Computed values

formula	symmetry	method	result
SrB2O4	Pbcn	HSE06	volume of the conventional unit cell 348.3 Å³; number of formula units Z 4; volume per atom 12.44 Å³
Li5AsSe4	P2_1/m	r2SCAN	volume of the conventional unit cell (20 atoms) 407.2 Å³; volume per atom 20.36 Å³
AgRhCo4Al6	I4/mmm	r2SCAN+rVV10	volume of the conventional unit cell (Z = 2) 294.5 Å³
HfTc2Sb	Fm-3m	r2SCAN	volume of the conventional unit cell 267.8 Å³; number of atoms in the cell 16
AgNiTe2	R-3m	r2SCAN	volume of the conventional unit cell (hexagonal axes) 260.5 Å³; number of atoms in the cell 12
PbMgSSe	P-4m2	AM05	volume of the conventional unit cell 243.3 Å³; number of formula units Z 2
Te2O2F8	P-1	r2SCAN+D4	volume of the conventional unit cell 168.8 Å³; number of atoms in the cell 12
TiPt2Al5	I4/mmm	MACE-MPA-0 (machine-learned potential)	volume of the conventional unit cell (16 atoms) 244.9 Å³; volume per atom 15.31 Å³
Sr8Pd5Au	I-4	r2SCAN	volume of the conventional unit cell 834.7 Å³; number of atoms in the cell 28
Cu2ZrCl6	R3	r2SCAN+D3(BJ)	volume of the conventional unit cell (hexagonal axes, 27 atoms) 620.1 Å³
TmPt3	Pm-3m	rev-vdW-DF2	volume of the conventional unit cell (Z = 1) 67.12 Å³
Li2CaNpCl8	P-1	r2SCAN+rVV10	volume of the conventional unit cell 313.6 Å³; number of formula units Z 1